Calculated properties

r2SCAN+rVV10 run on rhombohedral SnGeTe2(0001) surface (space group R-3m), outermost layer a half layer of Ge, subsurface Te finished: surface energy = 0.4 J/m2
r2SCAN+U run on monoclinic AgMgNiF6(011) surface (space group C2/c), outermost layer F, subsurface 2 F finished: surface energy = 0.5 J/m2